Crystal	Symmetry	Theory	Bulk modulus B [GPa]
tetravanadium heptoxide (V4O7)	P-1	r²SCAN	215
Ba2Zr7O16	R-3	r²SCAN	187
SmMnSi2	Cmcm	r²SCAN	89
Mg2ZrSO3	Cm	MACE-MPA-0 (machine-learned potential)	80
Ca8NiZn2	C2/m	r²SCAN	22
In4AsS3	I4/mmm	r²SCAN	69
NbCo4Al	F-43m	PET-OMat-S (machine-learned potential)	205
Li2Sn2S3	C2/m	r2SCAN+rVV10	22
Ca3Y2Mg4	P-3m1	r²SCAN	32
LuHOSe	P2_1/m	MACE-MPA-0 (machine-learned potential)	59
Nb5WC3N3	P3m1	PET-OMAD-S (machine-learned potential)	306
Ge2MoO7	C2	r²SCAN	89
InSi2Bi	I-42d	r2SCAN+rVV10	54
ZrTi2Pd4Sb4	I-42m	r²SCAN	114
RbMnAs	P4/nmm	r2SCAN+rVV10	28
CaY2S4	Cmcm	r²SCAN	69
BaLaFe2O6	P4/mmm	r2SCAN+U	173
Co2Pt3	I4/mmm	r²SCAN	237
Np2Ni3Si5	Ibam	r²SCAN	139
La4GeAsTe2	R-3m	r²SCAN	59
LaRhP	P-6m2	PET-OMAD-S (machine-learned potential)	112
ordered Cd0.2Zn0.8Te	I-4	r2SCAN+rVV10	50
CaZnGa3	I-4m2	PET-MAD-S 1.6 (machine-learned potential)	59
Sc2HfN3	Immm	PBEsol	237